Computed values

When Tl$_{3}$Y(PO$_{4}$)$_{2}$ [P-3m1] is calculated with r²SCAN, the Y-site V$_{zz}$ is 1.58 ×10²¹ V/m², the EFG asymmetry (Y) is 0.00, the P-site V$_{zz}$ is -1.80 ×10²¹ V/m² and the EFG asymmetry (P) is 0.00. We ran r²SCAN on Ti4ZnC2Bi [P-6m2] and found that its distance between the nearest titanium and carbon atoms is 2.13 Å, its distance between the nearest titanium and zinc atoms is 2.86 Å and its distance between the nearest titanium and bismuth atoms is 3.02 Å. When CaCu$_{2}$GaF$_{8}$ [C2/m] is calculated with r²SCAN, the C$_{44}$ is 15.3 GPa, the C$_{55}$ is 26.9 GPa, the C$_{66}$ is 10.9 GPa, the C$_{15}$ is 23.3 GPa, the C$_{25}$ is 0.5 GPa and the C$_{35}$ is 5.5 GPa. When the (10-11) surface plane of calcite-type iron borate [R-3c] (a half layer of Fe termination above O, from the bulk band edges) is calculated with HSE06, the conduction band minimum below the vacuum level is 5.2 eV. When In$_{2}$CrVO$_{6}$ [R3] (absolute temperature 300 K) is calculated with r²SCAN+U, the cubic anharmonic force as a percentage of the harmonic force at classical thermal displacements is 16, the percentage of the inverse lifetime of heat-carrying phonons due to four-phonon collisions is 4 and the percentage of lattice thermal conductivity from wave-like tunnelling is 3. We ran r²SCAN on Pt2CuGe [Fmmm] and found that its calculated VBM–CBM gap is 0.0 eV. We ran r²SCAN on SrPt(PO$_{4}$)$_{2}$ [C2/c] and found that its electron effective mass is 2.60 m₀. We ran r²SCAN+U on Sr2YMn3O8 [P4/mmm] (remark: may be too low, without LO-TO splitting) and found that its maximum phonon frequency is 577 cm^-1. When Cd$_{4}$SnSiO$_{8}$ [P2/m] is calculated with SevenNet-0 (machine-learned potential), the K$_{0}$ is 145 GPa. When K$_{3}$Co$_{2}$H$_{9}$ [P6$_{3}$/mmc] is calculated with r²SCAN, the energy above the convex hull is 0.0 meV per atom, the crystal binding energy relative to isolated atoms is 2.61 eV atom⁻¹ and the crystal density is 2.22 g/cm³. We ran WC on MnNi$_{2}$Li [Fm-3m] (in the MnPd$_{2}$Li lattice) and found that its density of states within about 0.2 eV of the Fermi energy is 0.523 states/eV per atom, its mean Fermi velocity ⟨v$_{F}$⟩ is 4.141 10⁵ m/s, its spin polarization around the Fermi energy is -2.22 % and its maximum local spin moment is 3.451 μB. We ran r²SCAN on Ca$_{4}$Ga$_{3}$Si [Pmm2] and found that its Ca 3d PDOS at E$_{F}$ (states/eV/Ca atom) is 0.40, its Ga 4s PDOS at E$_{F}$ (states/eV/Ga atom) is 0.024, its Ga 4p PDOS at E$_{F}$ (states/eV/Ga atom) is 0.70 and its Si 3p PDOS at E$_{F}$ (states/eV/Si atom) is 0.26.